Computed values

- Bi₂ScS₄Cl (C2/m): r2SCAN+rVV10 net magnetic moment 0.00 μB/formula unit
- SrAlGeH (P3m1): r²SCAN net magnetic moment 0.00 μB/formula unit
- AgHf₈C₄Br₈ (P3̄m1): GGA-PBEsol net magnetic moment 0.00 μB/formula unit
- LiOH·H2O (C2/m): r2SCAN+rVV10 net magnetic moment 0.00 μB/formula unit
- In2Sb2Te5 (R-3m): r2SCAN+rVV10 net magnetic moment 0.00 μB/formula unit
- Zr₂VS₄Te₂ (Cm): HSE06+D3(BJ) (remark: another spin order may be lower) net magnetic moment 1.74 μB/formula unit
- LuBeGe (P63/mmc): r²SCAN net magnetic moment 0.00 μB/formula unit
- BiTaO₄ (Pbcn): r2SCAN+rVV10 net magnetic moment 0.00 μB/formula unit
- TiNbIn (P6₃/mmc): r²SCAN net magnetic moment 0.00 μB/formula unit
- LuAlO₃ (Imma): r²SCAN net magnetic moment 0.00 μB/formula unit
- Zr₄PtGa₃ (Imm2): r²SCAN net magnetic moment 0.00 μB/formula unit
- hexagonal Ho(OH)₃: r²SCAN (remark: 4f moments left out) net magnetic moment 0.00 μB/formula unit
- KTl₂UBr₈ (P2/m): r2SCAN+rVV10 net magnetic moment 0.00 μB/formula unit
- TiGeO₃ (R3m): r2SCAN+rVV10 net magnetic moment 0.00 μB/formula unit
- MnRh₂B (Pnma): r²SCAN net magnetic moment 0.00 μB/formula unit
- Hg₄InGa₇O₁₆ (C2/m): r2SCAN+rVV10 net magnetic moment 0.00 μB/formula unit
- fcc LaH₃: HSE net magnetic moment 0.00 μB/formula unit
- Fe64InSi63 (Pm-3m): r²SCAN net magnetic moment 0.00 μB/formula unit
- MoPtCo (P2₁/m): r²SCAN (remark: another spin order may be lower) net magnetic moment 1.05 μB/formula unit
- CrMnPt2 (I4/mmm): GGA-PBE net magnetic moment 0.00 μB/formula unit
- Sr₂FeAuS₄ (Pmm2): r²SCAN net magnetic moment 0.00 μB/formula unit
- Ba₁₆Y₇AuMo₈O₄₈ (C2/m): r2SCAN+U (remark: the magnetic order is undecided) net magnetic moment 6.00 μB/formula unit
- Fe₄Cu₂PtNi (Amm2): GGA-PBEsol (remark: another spin order may be lower) net magnetic moment 11.56 μB/formula unit
- NiInIO6 (P42nm): r²SCAN net magnetic moment 0.00 μB/formula unit
- AlGeSe (P3̄m1): r2SCAN+rVV10 net magnetic moment 0.00 μB/formula unit
- Fe₂As₂N₃Br₃ (P1): rVV10 net magnetic moment 0.00 μB/formula unit
- Ti₂Cr₂C₃ (R3̄m): r²SCAN net magnetic moment 0.00 μB/formula unit
- AlGe₂ (P4₂/ncm): r²SCAN net magnetic moment 0.00 μB/formula unit
- RbNiBiF₆ (P3): r2SCAN+rVV10 (remark: doubtful: it relaxed to a cell whose proportions differ from the given one's by over 8%; another spin order may be lower) net magnetic moment 2.00 μB/formula unit
- IrO2 (P42/mnm): r2SCAN+rVV10 net magnetic moment 0.00 μB/formula unit
- NiAs-type ScTe (P63/mmc): r2SCAN+rVV10 net magnetic moment 0.00 μB/formula unit
- ZrMn4Ga2Sn (I4/mmm): r2SCAN+rVV10 net magnetic moment 12.42 μB/formula unit